With HSE06 hybrid DFT, we obtain for La6Cu2SiGeSe14 in P3 a cell volume V (24 atoms) of 615.9 Å³ and a volume per atom of 25.66 Å³. Calculations on cubic magnesium silicide with PBEsol, at 300 K with vibrations, on the crystal relaxed again in that yield a cell volume V of 257.2 Å³ and a number of atoms in the cell of 12. Calculations on Ti3VC2P2 in P3m1 with r2SCAN+D3(BJ)+SOC yield a cell volume V (Z = 1) of 95.68 Å³. Calculations on PtTe in R-3m with r2SCAN meta-GGA yield a cell volume V (hexagonal axes, Z = 6) of 295.3 Å³. Calculations on Li2Ba5CaN2 in Amm2 with r2SCAN meta-GGA yield a cell volume V (20 atoms) of 773.0 Å³ and a volume per atom of 38.65 Å³. With r2SCAN meta-GGA, we obtain for calcium nitride fluoride (Ca2NF) in R3m a cell volume V (hexagonal axes, Z = 3) of 187.6 Å³. Calculations on AgAuBr2 in P3m1 with PET-MAD-S 1.6+D3(BJ) (machine-learned potential) yield a cell volume V of 214.1 Å³, a number of formula units Z of 2 and a volume per atom of 26.77 Å³. With GGA-PBE, we obtain for AuPO2 in R-3m a cell volume V (hexagonal axes) of 161.2 Å³ and a number of atoms in the cell of 12. With MS2, we obtain for Ga2AlAs3 in I-4m2 a cell volume V of 272.6 Å³ and a number of formula units Z of 2. With MACE-MPA-0 (machine-learned potential), we obtain for CrMo2WPt4Pd4 in Pmm2 a cell volume V of 183.2 Å³, a number of formula units Z of 1 and a volume per atom of 15.26 Å³. With MACE-MPA-0+D3(BJ) (machine-learned potential), we obtain for HfGe2SiO8 in P3m1 a cell volume V (Z = 1) of 267.1 Å³ and a volume per atom of 22.26 Å³. Calculations on InGa3Se6 in P3_1 with r2SCAN meta-GGA yield a cell volume V of 795.3 Å³ and a number of atoms in the cell of 30. With r2SCAN meta-GGA, we obtain for Nb5Al in Cmmm a cell volume V (Z = 2) of 211.8 Å³. With rSCAN, we obtain for CsIBr6 in R-3 a cell volume V (hexagonal axes) of 883.2 Å³ and a number of formula units Z of 3. Calculations on Na2LiAuTe2 in C2/c with r2SCAN+rVV10 yield a cell volume V of 674.9 Å³ and a number of formula units Z of 4. Calculations on Mn2FeZnC in P4/mmm with r2SCAN meta-GGA yield a cell volume V of 59.75 Å³, a number of atoms in the cell of 5 and a volume per atom of 11.95 Å³.